Computed values

Compound  Space group  System  Functional  Remark  Result
SiGeO4  Cmmm  -  DFT-PBE  -  mh* (harmonic average over directions) 1.299 m_0
rock salt CaO  Fm-3m, no. 225  (001) plane strained biaxially by +3.6%, remaining dimensions unchanged  DFT-PBEsol  -  mh* (harmonic average over directions) 0.840 m_0; strain energy 26.52 meV atom⁻¹; mean biaxial stress (tension positive) 8.130 GPa
cubic K3Bi  -  0.5 GPa  GLLB-SC  -  mh* (harmonic average over directions) 0.611 m_0
LiI  Fm-3m  -0.75% biaxial strain in the (001) plane  DFT-PBE  -  mh* (harmonic average over directions) 0.663 m_0
rhombohedral KO3Br  R3m, no. 160  biaxially strained by +2.4% in the (0001) plane  DFT-r2SCAN  doubtful  mh* (harmonic average over directions) 2.733 m_0
trigonal Ca2PbCl6  P-3m1, no. 164  -  DFT-PBE  -  mh* (harmonic average over directions) 1.329 m_0; shear modulus (VRH average) 11.23 GPa; polycrystalline Young's modulus (Hill) 30.65 GPa; C11 51.49 GPa; C12 27.25 GPa
triclinic Rb3Ag2AuC6N6  P-1, no. 2  -  DFT-PBE  doubtful  mh* (harmonic average over directions) 2.362 m_0
cubic LiLu4AlSe8  F-43m, no. 216  (110) plane strained biaxially by +2.4%, remaining dimensions unchanged  DFT-PBEsol  -  mh* (harmonic average over directions) 0.386 m_0; strain energy 10.65 meV atom⁻¹; mean biaxial stress (tension positive) 2.705 GPa